Simulation summary

- bismuth tantalate (space group No. 88): PW91 cell volume 335.0 Å³, number of atoms in the cell 24
- CaIrAu (space group No. 74): PBEsol unit cell volume (Z = 4) 226.2 Å³
- NaCl-type potassium bromide: PBE volume of the conventional unit cell 301.4 Å³, number of atoms in the cell 8
- Hf₂Ni₄Be₁₃ (space group No. 12): r²SCAN cell volume (38 atoms) 369.0 Å³
- CsO₃Cl (space group No. 160): r²SCAN volume of the unit cell (hexagonal axes) 291.5 Å³, number of atoms in the cell 15
- CaZrO3 (space group Cmcm): PBEsol conventional cell volume 248.7 Å³, number of atoms in the cell 20
- LiSbS2 (space group R-3): r²SCAN volume of the conventional unit cell (hexagonal axes) 1602 Å³, number of atoms in the cell 72, volume per atom 22.25 Å³
- CaZnW₂O₈ (space group No. 3): PBE cell volume 150.2 Å³, number of atoms in the cell 12
- Sn3SiGe4 (space group Fmm2): SevenNet-l3i5 (machine-learned potential) volume of the conventional unit cell 869.2 Å³, number of atoms in the cell 32, volume per atom 27.16 Å³
- NbMoCN (space group No. 156): r²SCAN volume of the unit cell (4 atoms) 43.07 Å³
- Hf₃SiO₈ (space group No. 215): PBE cell volume V (Z = 1) 126.5 Å³
- indium suboxide (space group No. 164): HSE06+D3 unit cell volume 54.66 Å³, number of formula units Z 1, volume per atom 18.22 Å³
- CuMn₂SbSe₄ (space group No. 8): PBEsol conventional cell volume 372.0 Å³, number of atoms in the cell 16
- Co₃Cu₃Sn₂ (space group No. 6): PBEsol unit-cell volume (Z = 1) 102.7 Å³
- ScPt₂Zn₃ (space group No. 191): PET-MAD-S 1.6 (machine-learned potential) volume of the conventional unit cell 97.09 Å³, number of formula units Z 1, volume per atom 16.18 Å³
- silver dicyanamide (space group No. 62): PET-OMat-S+D3(BJ) (machine-learned potential) unit cell volume 350.5 Å³, number of atoms in the cell 24